First-principles data

Crystal & Space group & System & Theory & Remark & Result \\
\hline
RbTlPdF3Br & Pm & - & DFT (r2SCAN) & - & electron effective mass m* 1.40 mₑ \\
Au$_{4}$Ti$_{4}$N$_{3}$ & P$\bar{6}$m2, No. 187 & - & DFT (r2SCAN) & - & ρ$_{calc}$ 11.76 g/cm3; formation energy ΔE$_{cp}$ relative to the most competing phases 38 meV per atom; atomisation energy per atom 5.41 eV/atom; DOS at E$_{F}$ 0.36 per eV per atom \\
BaAgSb(10$\bar{1}$2)/KDyS$_{2}$(10$\bar{1}$1) interface & - & - & r2SCAN+rVV10 with HSE06 band edges & 4f levels left out & valence band offset E$_{v}$(film) − E$_{v}$(substrate) 3.05 eV; conduction band offset E$_{c}$(film) − E$_{c}$(substrate) 0.240 eV \\
Cu$_{6}$MoNb & P4/mmm, No. 123 & - & DFT-PBEsol & - & ρ(300 K) 36.6 uOhm cm \\
Ra5SiI5 & C2/m & - & r2SCAN+rVV10 & - & Fermi-level density of states g(E$_{F}$) in the presence of SOC 0.38 per eV per atom \\
ZrHfC & C2/m, No. 12 & - & DFT (r2SCAN) & - & ΔE$_{f}$ -0.71 eV/atom \\
Ag$_{2}$Ti & Cmmm, No. 65 & - & PET-OMat-S (machine-learned potential) & - & incompressibility 94 GPa \\
arsenic & Im$\bar{3}$m, No. 229 & - & DFT (r2SCAN) & - & average Bader volume of As 18.8 Å3 \\
NbFeF$_{6}$ & Fm$\bar{3}$m, No. 225 & -1% (001) biaxial strain & DFT-PBEsol & - & density of states within about 0.2 eV of the Fermi energy 0.580 states/eV per atom; spin polarisation of the electronic states near the Fermi level -100 %; largest on-site spin moment 3.440 μB; E$_{strain}$ 2.121 meV per atom; average in-plane stress (σ$_{xx}$ + σ$_{yy}$)/2 (tensile > 0) -2.264 GPa \\
Au$_{2}$MgBa$_{2}$ & Ibam, No. 72 & - & DFT (r2SCAN) & - & size of the Mg NMR quadrupolar coupling C$_{Q}$ 3.04 MHz; highest nuclear quadrupole resonance frequency of magnesium 0.909 MHz \\
InF$_{2}$ & C2/c, No. 15 & - & DFT (r2SCAN) & - & m* of holes at 3° from the c-axis 0.58 mₑ; effective mass of holes in the b direction 1.3 mₑ; m$_{h}$* (3° from a*) 11 mₑ \\
C4H13N3NiO6V2 & P-1 & - & r2SCAN+rVV10 & - & magnetic moment at the Ni site 1.56 μB \\